formula	symmetry	case	method	remark	result
C4H8N2Te4	C2/m	-	r2SCAN meta-GGA	doubtful: it includes the strain energy of another functional's geometry	ΔHf 0.15 eV per atom
Rb2Tl3Br5	C2/m	-	r2SCAN+rVV10 shifted to the HSE06 gap	-	optical absorption edge at 1 μm⁻¹ (direct transitions only) 3.55 eV; calculated onset energy in excess of the band gap Eg 0.20 eV; optical absorption edge at 10 μm⁻¹ (direct transitions only) 4.22 eV; optical absorption coefficient for vertical transitions at a wavelength of 589 nm 0.00 per μm; photovoltaic efficiency limit of a 0.5 μm film from direct optical transitions 1.0 %
CoGaGe	F-43m	-	r2SCAN meta-GGA	-	elastic stiffness constant C11 191 GPa; elastic stiffness constant C12 117 GPa; elastic stiffness constant C44 50.7 GPa
SnP3 (tin triphosphide)	Pmm2	-	vdW-DF3-opt2	-	density of states within about 0.2 eV of the Fermi energy 0.410 states/eV per atom
NaTiWCo2As3	P3m1	-	r2SCAN meta-GGA	-	total magnetic moment per atom 0.00 μB/atom
RuAsSe	P21	P dopant on a Se site, 2a site (0.16, 0.37, 0.57), most favorable growth conditions for the defect	r2SCAN with HSE06 band edges	-	formation energy ΔEf with the Fermi level at the center of the bandgap 0.38 eV
Hf2Zr2TiN5	I4mm	neutral antisite Zr on the Hf sublattice (site 1 of 2), supercell size: 50 atoms, reference: pure elements	r2SCAN+SOC	doubtful: it includes the strain energy of another functional's geometry	formation enthalpy -0.16 eV
GaAl3As2PSb	Pm	+0.5% isotropic strain within the (001) plane	PET-OMAD-S (machine-learned potential)	-	average volume per atom 23.9 Å³/atom
MgSnAsP	I212121	-	r2SCAN+rVV10	-	Pugh's ductility index (B/G) 2.22; vl 4.89 km s⁻¹; transverse sound velocity 2.59 km s⁻¹; mean sound velocity vm 2.90 km s⁻¹; Debye temperature (ΘD) 291 K; lower limit of lattice thermal conductivity 0.64 W m⁻¹ K⁻¹
Ta2CrS6	C2/m	-	HSEsol	-	maximum site-projected spin moment 2.819 μ_B
Ag4Zn5Ga2	P2/m	-	r2SCAN meta-GGA	-	modulus of rigidity (G) 29.8 GPa; E 80.6 GPa; Poisson ratio 0.35; ρ_calc 8.56 g/cc; bulk modulus (K) 90.7 GPa; Ranganathan–Ostoja-Starzewski anisotropy index 0.80
KOH·H2O	P21/c	-	r2SCAN meta-GGA	-	average vibrational frequency of the potassium atoms 119 cm-1; average vibrational frequency of the oxygen atoms 333 cm-1; average vibrational frequency of the hydrogen atoms 1651 cm-1
Y5ScN6	C2/m	Zr on Y's site, site 4g at 0 0.34 0, in the growth that favours it most	r2SCAN with HSE06 band edges	Its formation energy is below zero at every Fermi level, so either the crystal takes up this defect in bulk, or a competing phase that would limit it isn't listed	E_form at the VBM (q = +1) -1.38 eV; E_form at the VBM (q = 0) -0.31 eV
PbAs2O6	P-31m	F on O's site	HSE06 hybrid DFT	-	transition level (+/−) above Ev 2.84 eV; transition level (+/−) below Ec 1.02 eV
YNb2O6	C2/m	-	r2SCAN meta-GGA	-	elastic stiffness constant C46 8.7 GPa
HfTiS6	Pm	at 300 K	r2SCAN+rVV10	-	lattice heat conductivity 8.1 W m⁻¹ K⁻¹; lattice thermal conductivity κ_pure of isotopically pure material 8.2 W m⁻¹ K⁻¹; phonon thermal conductivity for a grain size of 100 nm 5.0 W m⁻¹ K⁻¹; phonon thermal diffusivity 4.4 mm²/s; CV per unit volume 1.86 MJ/(m³ K); anharmonic phonon line width in % of frequency (heat-capacity-weighted average) 2.4